DFT results

LiIn₃Se₄ (Pm3̄m) was studied in r2SCAN with the coupling to phonons, where its electronic heat capacity coefficient γel (r2SCAN functional) equals 6.13 mJ/(mol K²).
Mg2NiAl3 (P63/mmc) was studied in r2SCAN with the coupling to phonons, where its electronic heat capacity coefficient γel (r2SCAN functional) equals 5.38 mJ/(mol K²).
Within r2SCAN with the coupling to phonons, ScGeTe (P4/nmm) is found to have an electronic heat capacity coefficient γel (r2SCAN functional) of 5.71 mJ/(mol K²).
Within r2SCAN with the coupling to phonons, Tm3S4 (Cmmm) is found to have an electronic heat capacity coefficient γel (r2SCAN functional) of 4.38 mJ/(mol K²).
Zr₄MoC₄ (I4/m) was studied in r2SCAN with the coupling to phonons, where its electronic heat capacity coefficient γel (r2SCAN functional) equals 12.33 mJ/(mol K²).
Y₂Mo₂C₃ (C2/m) was studied in r2SCAN with the coupling to phonons, where its electronic heat capacity coefficient γel (r2SCAN functional) equals 4.03 mJ/(mol K²).
Pr2Pt4Al3 (Cmce) was studied in r2SCAN with the coupling to phonons, where its electronic heat capacity coefficient γel (r2SCAN functional) equals 15.75 mJ/(mol K²).
Within r2SCAN with the coupling to phonons, La₂Pd₅Au₁₂ (R3̄m) is found to have an electronic heat capacity coefficient γel (r2SCAN functional) of 20.18 mJ/(mol K²).
Within r2SCAN with the coupling to phonons, Tb3ReB7 (Cmcm) is found to have an electronic heat capacity coefficient γel (r2SCAN functional) of 13.83 mJ/(mol K²).
YScS₂ (R3̄m) was studied in r2SCAN with the coupling to phonons, where its electronic heat capacity coefficient γel (r2SCAN functional) equals 8.16 mJ/(mol K²).